ordered TaIrSn0.5Si0.5 in Pm was studied in r2SCAN, where its hole mass (along b) equals 0.72 m_e, its hole mass (at 8° from the normal to the bc plane) equals 0.85 m_e and its hole mass (at 8° from c) equals 1.1 m_e.
TaFeNi in Imma was studied in r2SCAN, where its calculated band gap with spin-orbit coupling equals 0.00 eV.
Ag3PdHf2 in P4mm was studied in r2SCAN, where its states at Fermi level with spin-orbit coupling equals 0.27 per eV per atom.
Within HLE16, Fe incorporated on the Si sublattice (FeSi) in Mg2SiO4 in P-3m1 (1/6 substitution) is found to have a net spin moment of the cell of 4.001 μB and a largest spin moment on one atom of 3.442 μB.